First-principles data

Compound & Space group & Functional & Result \\
\hline
PbDyAgCl6 & No. 163 & r2SCAN+rVV10 shifted to the HSE06 gap & refractive index n (λ → ∞) 1.91; ε_inf 3.63; refractive index at a wavelength of 589 nm 1.96; zero-frequency electronic birefringence Δn(0) 0.008; Δn(589 nm) 0.007; Abbe number 26 \\
Al2TaAsO8 & Cmmm & SevenNet-l3i5 (machine-learned potential) & Hill shear modulus 119.2 GPa; Young's modulus E in the Hill approximation 297.9 GPa; ν_VRH 0.250; longitudinal sound velocity vl (polycrystalline) 7.669 km/s; shear sound speed (polycrystalline) 4.429 km/s; Debye temperature from elastic wave velocities 680.2 K \\